{"compound": "ordered Hg0.5Zn0.5S", "space_group": "P63mc, #186", "method": "Stillinger-Weber (force field)", "cell volume [Å³]": 178.5, "number of atoms in the cell": 8}
{"compound": "Nd(OH)2Br", "space_group": "P21/m", "method": "DFT (r2SCAN)", "cell volume [Å³]": 162.6, "number of formula units Z": 2, "volume per atom [Å³]": 13.55}
{"compound": "HfZr2TiO8", "space_group": "I-42m, #121", "method": "DFT-PBEsol", "cell volume [Å³]": 259.9, "number of formula units Z": 2}
{"compound": "ordered Hf0.25Zr0.25Ti0.5O2", "space_group": "I-4, #82", "method": "revTPSS", "cell volume [Å³]": 257.9, "number of atoms in the cell": 24}
{"compound": "monoclinic CaGe2O5", "method": "DFT (r2SCAN)", "cell volume (32 atoms) [Å³]": 364.7}
{"compound": "LiTaO3", "space_group": "Cmcm, #63", "method": "MACE-MPA-0+D3(BJ) (machine-learned potential)", "cell volume [Å³]": 286.0, "number of atoms in the cell": 20}
{"compound": "N2OCl", "space_group": "R-3m", "method": "rev-vdW-DF2", "cell volume (hexagonal axes) [Å³]": 316.2, "number of atoms in the cell": 24, "volume per atom [Å³]": 13.18}
{"compound": "TiSi", "space_group": "Fm-3m, #225", "method": "PET-MAD-S 1.6 (machine-learned potential)", "cell volume (8 atoms) [Å³]": 129.3}
{"compound": "Ti2Pt3", "space_group": "Cmcm, #63", "method": "EAM (force field)", "cell volume [Å³]": 319.0, "number of atoms in the cell": 20, "volume per atom [Å³]": 15.95}
{"compound": "HfN", "space_group": "P63/mmc, #194", "method": "PET-OMAD-S (machine-learned potential)", "cell volume [Å³]": 45.37, "number of formula units Z": 2, "volume per atom [Å³]": 11.34}
{"compound": "LaCo2Sb2", "space_group": "Fmmm, #69", "method": "DFT (r2SCAN)", "cell volume [Å³]": 411.0, "number of formula units Z": 4}
{"compound": "Nb4GeC3", "space_group": "P63/mmc", "method": "PET-OMAD-S (machine-learned potential)", "cell volume [Å³]": 200.6, "number of formula units Z": 2}
{"compound": "La3Rh2ZnGa2", "space_group": "Cm", "method": "PET-OMat-S (machine-learned potential)", "cell volume [Å³]": 755.4, "number of formula units Z": 4}
{"compound": "TaMnGe", "space_group": "P-62m, #189", "method": "DFT-PBEsol", "cell volume [Å³]": 125.7, "number of formula units Z": 3}
{"compound": "RhGa4Al", "space_group": "I4/mcm", "method": "DFT (r2SCAN)", "cell volume [Å³]": 395.0, "number of atoms in the cell": 24}
{"compound": "ordered ZnS0.5Se0.5", "space_group": "P3m1, #156", "method": "DFT (r2SCAN)", "cell volume (4 atoms) [Å³]": 84.61, "volume per atom [Å³]": 21.15}
{"compound": "Ba4IrO7", "space_group": "P-1, #2", "method": "DFT (r2SCAN)", "cell volume (24 atoms) [Å³]": 430.3}
{"compound": "Zr3O", "space_group": "R-3c, #167", "method": "DFT-PBEsol", "cell volume (hexagonal axes) [Å³]": 418.9, "number of atoms in the cell": 24}
{"compound": "tetragonal BaWO4", "method": "r²SCAN0", "cell volume [Å³]": 399.4, "number of formula units Z": 4, "volume per atom [Å³]": 16.64}
{"compound": "zinc-blende InN", "method": "DFT (r2SCAN)", "cell volume (Z = 4) [Å³]": 124.9}
{"compound": "Sr6SiGeO2", "space_group": "Pmma, #51", "method": "SevenNet-0 (machine-learned potential)", "cell volume [Å³]": 525.2, "number of formula units Z": 2, "volume per atom [Å³]": 26.26}
{"compound": "TiPd2", "space_group": "I4/mmm, #139", "method": "DFT-PBEsol", "cell volume [Å³]": 89.43, "number of formula units Z": 2}
{"compound": "ScPt2Al", "space_group": "Fm-3m", "method": "DFT-PBEsol", "cell volume [Å³]": 252.3, "number of formula units Z": 4}
{"compound": "MgC2", "space_group": "P42/mnm, #136", "method": "r²SCAN+rVV10", "cell volume [Å³]": 75.84, "number of atoms in the cell": 6, "volume per atom [Å³]": 12.64}